Task: estimate the r²SCAN result for Mg7Si8O22(O2) in C2/m.
Answer: dimensionless Fröhlich coupling strength for electrons 11.0 and effective longitudinal optical phonon frequency 80 meV

Q: What does r2SCAN+rVV10 and r2SCAN give for Li2C2N8·2H2O in P-1?
A: The dimensionless Fröhlich coupling strength for electrons is 5.38, the α_h is 9.76 and the effective longitudinal optical phonon frequency is 66 meV.

Task: estimate the r2SCAN+rVV10 and r2SCAN result for Hf2TeS6 in C2/m.
Answer: dimensionless Fröhlich coupling strength for electrons 1.85, electron polaron binding energy 54 meV, electron polaron mass 0.97 mₑ, α_h 2.31, polaron binding energy for holes 66 meV and hole-polaron mass m_pol 1.7 mₑ

Q: What does r²SCAN give for MgSeO3·2H2O in P21/c?
A: The dimensionless Fröhlich coupling strength for electrons is 4.44, the electron polaron binding energy is 338 meV, the α_h is 6.82 and the effective longitudinal optical phonon frequency is 72 meV.

Task: estimate the r²SCAN result for KIO4 in I41/a.
Answer: dimensionless Fröhlich coupling strength for electrons 3.68, electron polaron binding energy 131 meV, electron polaron mass 1.7 mₑ, α_h 15.8 and effective longitudinal optical phonon frequency 34 meV

Q: What does r2SCAN+rVV10 and r2SCAN give for Rb4CdCl6 in R-3c?
A: The dimensionless Fröhlich coupling strength for electrons is 3.59, the electron polaron binding energy is 87 meV, the electron polaron mass is 1.1 mₑ and the effective longitudinal optical phonon frequency is 23 meV.

Task: estimate the r2SCAN+rVV10 and r2SCAN result for Ca3SnSe4 in P4/mmm.
Answer: dimensionless Fröhlich coupling strength for electrons 0.968, electron polaron binding energy 18 meV, electron polaron mass 0.15 mₑ, α_h 0.894, polaron binding energy for holes 17 meV and hole-polaron mass m_pol 0.13 mₑ

Q: What does r²SCAN give for ordered BeTe0.6Se0.4 in I-4m2?
A: The dimensionless Fröhlich coupling strength for electrons is 0.343, the electron polaron binding energy is 22 meV, the α_h is 0.345, the polaron binding energy for holes is 22 meV, the hole-polaron mass m_pol is 0.44 mₑ and the effective longitudinal optical phonon frequency is 62 meV.

Task: estimate the r²SCAN result for BaCaGa4O8 in Imm2.
Answer: dimensionless Fröhlich coupling strength for electrons 2.29, electron polaron binding energy 115 meV, electron polaron mass 0.58 mₑ, α_h 6.25 and effective longitudinal optical phonon frequency 49 meV

Task: estimate the r²SCAN result for Sm3SbO3 in C2/m.
Answer: dimensionless Fröhlich coupling strength for electrons 1.86, electron polaron binding energy 78 meV, electron polaron mass 1.8 mₑ, α_h 1.30, polaron binding energy for holes 55 meV and hole-polaron mass m_pol 0.49 mₑ

Q: What does r²SCAN give for Mg2SnSiN4 in I-42m?
A: The dimensionless Fröhlich coupling strength for electrons is 0.574, the electron polaron binding energy is 52 meV, the electron polaron mass is 0.29 mₑ, the α_h is 1.63, the polaron binding energy for holes is 149 meV and the hole-polaron mass m_pol is 2.5 mₑ.

Q: What does r2SCAN+rVV10 and r2SCAN give for lithium tartrate in C2221?
A: The dimensionless Fröhlich coupling strength for electrons is 4.38, the electron polaron binding energy is 323 meV, the α_h is 8.24 and the effective longitudinal optical phonon frequency is 67 meV.